Computed values

With r2SCAN+rVV10, we obtain for monoclinic ordered K₀.₅Na₀.₅Bi (P2₁/c) a localized surface plasmon resonance quality factor −ε_1/ε_2 at 555 nm of 0.00, a 555 nm reflectivity of 42 %, a light transmittance τ_v of a layer of thickness 10 nm under daylight illumination of 33 % and a variation of reflectance R with polarisation at 555 nm of 9 points.
Calculations on monoclinic ordered Rb₀.₅K₀.₅Sn₂ (Cm) with r2SCAN yield a localized surface plasmon resonance quality factor −ε_1/ε_2 at 555 nm of 0.00, a 555 nm reflectivity of 44 %, a light transmittance τ_v of a layer of thickness 10 nm under daylight illumination of 28 % and a variation of reflectance R with polarisation at 555 nm of 19 points.